rhombohedral RbIBrCl in R3m / RPA@r2SCAN / E$_{mix}$ (ref. RbIBr$_2$ and RbICl$_2$, both R-3m): 2.085 meV atom⁻¹